Crystal & Symmetry & System & Method & Remark & Result & observed \\
\hline
K$_{2}$HgUI$_{6}$ & R3 & - & r2SCAN+U & - & electron effective mass m* 16.00 m₀ & - \\
TbZn$_{12}$ & I4/mmm & - & r²SCAN & - & shear modulus 61.5 GPa; modulus of elasticity in tension 152 GPa; Poisson's ratio 0.24; ρ$_{calc}$ 7.99 g cm⁻³; bulk modulus under hydrostatic loading 95.2 GPa; universal anisotropy index A^U 0.18 & - \\
Rb2GeBr2F4 & I4/mmm & - & r2SCAN+rVV10 & - & m$_{n}$* parallel to the (001) plane 0.97 m₀; electron effective mass along the c axis 0.36 m₀ & - \\
LaRh$_{2}$Sb & Pnma & - & r²SCAN & - & L* value 76; colour parameter a* -1; CIELAB b* (+ yellow, − blue) 4; colour coordinate C* (CIELAB) 4 & - \\
Ga4Al2P3As3 & P-4m2 & - & GGA-PBEsol & doubtful & static k value 13 & - \\
KIrTe2 & P-3m1 & - & HSE & - & elastic stiffness constant C$_{33}$ 62.89 GPa; elastic stiffness constant C$_{44}$ 23.18 GPa; Poisson's ratio (Voigt–Reuss–Hill average) 0.252; polycrystalline longitudinal sound velocity 3.563 km s⁻¹; isotropic aggregate V$_{S}$ 2.050 km s⁻¹; θ$_{D}$^el 223.0 K & - \\
Ca$_{2}$Pt$_{2}$Sn$_{3}$ & C2/m & - & r²SCAN & - & R at λ = 450 nm 53 %; R at λ = 550 nm 53 %; R at λ = 633 nm 57 %; R at λ = 650 nm 57 % & - \\
NbRhSi & Pnma & - & r²SCAN & - & elastic stiffness constant C$_{11}$ 374 GPa; elastic stiffness constant C$_{12}$ 185 GPa; elastic stiffness constant C$_{13}$ 143 GPa; elastic stiffness constant C$_{22}$ 344 GPa; elastic stiffness constant C$_{23}$ 178 GPa; elastic stiffness constant C$_{33}$ 424 GPa & - \\
Tl$_{4}$YNp$_{3}$Se$_{8}$ & R$\bar{3}$m & - & r2SCAN+rVV10 & - & site-projected magnetic moment of Np 3.72 μ_B & - \\
carbon & Immm & - & r2SCAN+rVV10 shifted to the HSE06 gap & - & real part of the refractive index for E ∥ a at 589 nm 2.94; n$_{b}$(589 nm) 3.47; c-axis refractive index at 589 nm 2.69 & C (graphite, P63/mmc): refractive index 2.515 (at 413 nm, in the basal plane), refractive index 1.81 (at 546 nm, along c) \\
YScTeO6 & P-31c & electrons & r2SCAN + spin-orbit coupling & - & peak thermoelectric power factor per relaxation time at 300 K 17 ×10¹⁰ W/(m K² s); peak thermoelectric power factor per relaxation time at 600 K 35 ×10¹⁰ W/(m K² s); peak thermoelectric power factor per relaxation time at 900 K 42 ×10¹⁰ W/(m K² s) & - \\
HfFeIr & Imma & - & r²SCAN & - & real part of the relative permittivity at 633 nm 3.1; imaginary part of the dielectric function at 633 nm 29 & - \\